{"compound": "Hf2Te3", "space_group": "R-3", "method": "r2SCAN+rVV10", "NN Hf–Te separation [Å]": 2.87}
{"compound": "Ga/amorphous ZrO2 gate stack", "method": "DFT-r2SCAN", "remark": "a learned potential made the glass; this method failed a lab check: effective work function on HfO₂", "effective gate work function φm,eff [eV]": 3.97}
{"compound": "K3PmSm2O6", "space_group": "C2/m", "method": "DFT-r2SCAN", "NN Sm–O separation [Å]": 2.37, "NN Pm–O separation [Å]": 2.39, "NN K–O separation [Å]": 2.81}
{"compound": "Ti3Rh4Ga", "space_group": "Pmma", "method": "DFT-r2SCAN", "worst-axis ρ0λ [×10⁻¹⁶ Ω m²]": 29.6}
{"compound": "SrRh2Ir3", "space_group": "P6/mmm", "method": "DFT-r2SCAN", "rigidity modulus [GPa]": 85.8, "Young's modulus E [GPa]": 225, "negative ratio of transverse to axial strain": 0.31, "mass density [g/cm3]": 13.7, "inverse volume compressibility [GPa]": 199, "universal elastic anisotropy (AU)": 0.10}
{"compound": "SrNi2Si", "space_group": "Pmmn", "method": "DFT-r2SCAN", "D(EF) [per eV per atom]": 0.33}
{"compound": "MnHfSb2O8", "space_group": "Cmmm", "method": "r2SCAN+U", "unsigned quadrupole coupling constant (QCC) of Hf [MHz]": 1831, "highest NQR transition frequency for Hf [MHz]": 392, "Vzz at the Sb nucleus [×10²¹ V/m²]": 12.1, "ηQ(Sb)": 0.93, "unsigned quadrupole coupling constant (QCC) of Sb [MHz]": 159, "highest NQR transition frequency for Sb [MHz]": 42.6}
{"compound": "TiV2", "space_group": "P63/mmc", "system": "(10-10) surface, 13.0 Å film", "method": "r2SCAN+D3(BJ)", "WF [eV]": 4.04}
{"compound": "amorphous tungsten-tantalum (64 at.% W and 36 at.% Ta)", "method": "DFT-r2SCAN", "remark": "a learned potential made the glass", "ρ [g/cm3]": 17.612, "average coordination number": 12.83, "average bond distance [Å]": 2.926, "formation energy relative to the pure elements [eV/atom]": 0.278}
{"compound": "TiMn3Ir2Al2", "space_group": "P-4m2", "method": "BEEF-vdW", "remark": "doubtful", "mean density of states in a window of roughly ±0.4 eV centred on EF [states/eV per atom]": 0.554, "spin polarisation in the vicinity of the Fermi level [%]": 79.51, "largest local magnetic moment (spin contribution) [μB]": 2.820}
{"compound": "BaNi3Sb2", "space_group": "C2/m", "method": "DFT-r2SCAN", "Vzz at the Ba nucleus [×10²¹ V/m²]": -6.13, "ηQ(Ba)": 0.30, "unsigned quadrupole coupling constant (QCC) of Ba [MHz]": 35.0, "highest NQR transition frequency for Ba [MHz]": 17.8}
{"compound": "La3MnBi5", "space_group": "P63/mcm", "method": "r2SCAN+rVV10", "Mn magnetic moment [μB]": 4.16}
{"compound": "Sr3YRhO6", "space_group": "R-3c", "method": "DFT-r2SCAN", "energy above hull (E_hull) [meV/atom]": 0.0, "crystal binding energy relative to isolated atoms [eV/atom]": 5.73, "mass density [g/cm3]": 5.85}
{"compound": "La3MgBi5 (0001) surface", "space_group": "P63/mcm", "method": "r2SCAN+rVV10", "surface energy [J/m2]": 0.71}
{"compound": "Ni8BP2", "space_group": "C2/m", "method": "DFT-r2SCAN", "real permittivity ε′ at 633 nm": -1.1, "imaginary part of the relative permittivity at 633 nm": 18}
{"compound": "Cs3Cd2Cl7", "space_group": "I4/mmm", "method": "DFT-r2SCAN", "softest optical mode frequency at q = 0 (negative if unstable) [cm-1]": 28.38}
{"compound": "Ca2Pd3Ge2", "space_group": "C2/m", "method": "DFT-r2SCAN", "Im ε_inter at ħω = 3 eV": 9.9, "Im ε_inter at ħω = 5 eV": 5.5}
{"compound": "Cs3Y2ZrTe6", "space_group": "C2/m", "method": "r2SCAN+rVV10", "enthalpy of formation [eV/atom]": -1.48}
{"compound": "afwillite (Ca3Si2O6(OH)2·2H2O)", "method": "DFT-HSE06", "theoretical smallest direct gap [eV]": 6.63, "theoretical band gap with SOC [eV]": 6.56}
{"compound": "melt-quenched amorphous HfO2", "system": "tellurium dopant on a hafnium site (TeHf), mean over sites", "method": "DFT-HSE06", "remark": "this method missed its lab check; a learned potential made the glass; only 2 of 6 sites gave a value", "Et − EV, vertical transition 0 → -1 [eV]": 5.49, "vertical CTL (0 → -1) depth from the CBM [eV]": 0.03}
{"compound": "NiCu2Zn3", "space_group": "P-3m1", "system": "Pt substituting for Cu (site 3 of 3), 1 in 12", "method": "DFT-PBEsol", "remark": "doubtful", "ΔE_sub [eV]": -0.79}
{"compound": "P63mc BeO(11-20) on P63/mmc K3P(0001)", "method": "r2SCAN+rVV10", "work of separation [J/m2]": 0.246, "minimum interfacial distance [Å]": 2.79, "interface dipole Δ [eV]": 0.0521}
{"compound": "ordered ZrSe1.5S1.5", "space_group": "Pm", "method": "r2SCAN+rVV10", "mh* (∥ b) [m0]": 0.19, "effective mass of holes at 16° to the a-axis [m0]": 2.2, "hole mass 16° off the ab-plane normal [m0]": 4.5}
{"compound": "Sc5AsSe5 (100) surface", "space_group": "C2/m", "system": "5.7 Å film", "method": "HSE12s", "remark": "doubtful: it includes the strain energy of another functional's geometry", "surface energy [J/m2]": 1.38}
{"compound": "Ca2YPt4Ge3", "space_group": "P-4m2", "method": "DFT-r2SCAN", "lightness in the CIE L*a*b* color space": 73, "CIELAB red-green coordinate a*": -4, "color parameter b*": 5, "C* (CIELAB color)": 6}
{"compound": "Mg3Al2Si3O12", "space_group": "Ia-3d", "method": "vdW-DF3-opt2", "enthalpy of formation [eV/atom]": -3.05, "expt.": "formation enthalpy = -6290.8 kJ/mol (pyrope, 298 K, calorimetric)"}
{"compound": "Sr2Pb2HoCu3O8", "space_group": "P4/mmm", "method": "r2SCAN+U", "total magnetic moment without the 4f contribution [μB per formula unit]": 0.00}
{"compound": "Ba2OS", "space_group": "Pnma", "method": "r2SCAN+rVV10", "remark": "elastically unstable", "stiffness matrix element C11 [GPa]": 50.5, "stiffness matrix element C12 [GPa]": 25.2, "stiffness matrix element C13 [GPa]": 33.3, "stiffness matrix element C22 [GPa]": 68.3, "stiffness matrix element C23 [GPa]": 41.1, "stiffness matrix element C33 [GPa]": 84.4}
{"compound": "CaBi2O6", "space_group": "P42/mnm", "system": "at 300 K", "method": "DFT-r2SCAN", "50% thermal conductivity accumulation frequency [cm-1]": 55, "90% thermal conductivity accumulation frequency [cm-1]": 137}
{"compound": "Nb3Ru5B2", "space_group": "P4/mbm", "method": "r2SCAN with spin–orbit coupling", "remark": "The undoped crystal's own electrons and holes change the coefficient by 10 μV/K or more up to 10²¹ per cm³ at 300 K, up to 10²¹ at 600 K and up to 10²¹ at 900 K, and the second set's often at heavier doping and lower temperature too. Those values hang on the overlap, and on giving electrons and holes the same relaxation time. r2SCAN can close a real gap", "intrinsic carrier conc. (T = 300 K) [cm^-3]": 5.6e+21, "intrinsic carrier conc. (T = 600 K) [cm^-3]": 5.7e+21, "intrinsic carrier conc. (T = 900 K) [cm^-3]": 5.8e+21}
{"compound": "YSc3O6", "space_group": "Ia-3", "system": "interstitial Y", "method": "r2SCAN with HSE06 band edges", "number of singly occupied orbitals in the +3 charge state": 0.00, "number of singly occupied orbitals in the +2 charge state": 1, "number of singly occupied orbitals in the +1 charge state": 2, "number of singly occupied orbitals in the 0 charge state": 1, "number of singly occupied orbitals in the -1 charge state": 0.00}
{"compound": "melt-quenched amorphous indium-tellurium-selenium (18 at.% In, 70 at.% Te and 12 at.% Se)", "method": "r2SCAN+rVV10", "remark": "a learned potential made the glass", "harmonic lattice specific heat CV at 500 K [J/g·K]": 0.207, "harmonic lattice specific heat CV at 600 K [J/g·K]": 0.207}